{"formula": "ordered In0.6Al0.4As0.4Sb0.6", "sg": "Imm2", "xc": "PBE", "unit cell volume [Å³]": 621.3, "number of atoms in the cell": 20}
{"formula": "MoS2Se6Ti3", "sg": "Pmm2", "xc": "r2SCAN+D3(BJ)", "unit cell volume [Å³]": 250.4, "number of formula units Z": 1, "volume per atom [Å³]": 20.86}
{"formula": "BaOSZn", "sg": "Cmcm", "xc": "HSE06", "unit cell volume [Å³]": 314.1, "number of atoms in the cell": 16, "volume per atom [Å³]": 19.63}
{"formula": "AlSc6Sn", "sg": "P4/mmm", "xc": "HSE06", "unit cell volume [Å³]": 180.4, "number of formula units Z": 1}
{"formula": "FP3Rb2Th2", "sg": "R-3m", "xc": "r2SCAN", "unit cell volume (hexagonal axes) [Å³]": 675.6, "number of formula units Z": 3}
{"formula": "ordered Mg0.25Zn0.75GeO3", "sg": "C2", "xc": "PBEsol", "unit cell volume (40 atoms) [Å³]": 444.3}
{"formula": "As2BIn4Sb3", "sg": "Cm", "xc": "PET-OMat-S+D3(BJ) (machine-learned potential)", "unit cell volume [Å³]": 568.1, "number of atoms in the cell": 20}
{"formula": "ordered Sr0.5Ca0.5Mg2", "sg": "P63mc", "xc": "PBEsol", "unit cell volume (12 atoms) [Å³]": 348.0}
{"formula": "cubic perovskite SrFeO3", "sg": "Pm-3m", "xc": "rVV10+U", "unit cell volume [Å³]": 59.45, "number of atoms in the cell": 5}
{"formula": "Se5WZr", "sg": "I4mm", "xc": "PET-OMat-S (machine-learned potential)", "unit cell volume (Z = 2) [Å³]": 578.7}
{"formula": "InCuO", "sg": "Cmme", "xc": "PBE", "unit cell volume [Å³]": 223.9, "number of formula units Z": 4}
{"formula": "AgCrGe2", "sg": "Amm2", "xc": "r2SCAN", "unit cell volume [Å³]": 3048, "number of formula units Z": 40, "volume per atom [Å³]": 19.05}
{"formula": "Cu2HgSnTe4", "sg": "I-4", "xc": "PET-MAD-S 1.6 (machine-learned potential)", "unit cell volume (16 atoms) [Å³]": 486.1}
{"formula": "BrFe2Y2", "sg": "P-6m2", "xc": "PBE", "unit cell volume (Z = 1) [Å³]": 110.3, "volume per atom [Å³]": 22.06}
{"formula": "BrClO2Sc2", "sg": "Pmm2", "xc": "r2SCAN+rVV10", "unit cell volume [Å³]": 115.7, "number of formula units Z": 1}
{"formula": "MgAl2Te4", "sg": "C2", "xc": "HSE06", "unit cell volume [Å³]": 458.3, "number of atoms in the cell": 14}
{"formula": "Co2In9Sr", "sg": "P6/mmm", "xc": "r2SCAN", "unit cell volume [Å³]": 277.6, "number of atoms in the cell": 12}
{"formula": "DyLi4Sc3Se8", "sg": "R-3m", "xc": "r2SCAN", "unit cell volume (hexagonal axes) [Å³]": 1020, "number of formula units Z": 3}
{"formula": "zinc-blende AsGa", "xc": "LDA", "unit cell volume (Z = 4) [Å³]": 177.7, "volume per atom [Å³]": 22.21}
{"formula": "RbScTe2", "sg": "R-3m", "xc": "r2SCAN+rVV10", "unit cell volume (hexagonal axes) [Å³]": 403.3, "number of atoms in the cell": 12}
{"formula": "Pt2SSe3", "sg": "Pm", "xc": "optB88-vdW", "remark": "doubtful: it relaxed to a cell whose proportions differ from the given one's by over 8%", "unit cell volume [Å³]": 127.8, "number of formula units Z": 1, "volume per atom [Å³]": 21.30}
{"formula": "AlLiTe2", "sg": "I-42d", "xc": "r2SCAN+rVV10", "unit cell volume [Å³]": 474.4, "number of formula units Z": 4, "volume per atom [Å³]": 29.65}
{"formula": "CdTe2Zn", "sg": "R3m", "xc": "MACE-MPA-0 (machine-learned potential)", "unit cell volume (hexagonal axes) [Å³]": 398.8, "number of formula units Z": 3, "volume per atom [Å³]": 33.24}
{"formula": "GaMn6Sn", "sg": "P-6m2", "xc": "PET-OMat-S (machine-learned potential)", "remark": "not the ground state", "unit cell volume [Å³]": 105.8, "number of atoms in the cell": 8}